Calculated properties

When MnNiO3 (Pnma) is calculated with r2SCAN+U, the cell volume V (20 atoms) is 182.6 Å³.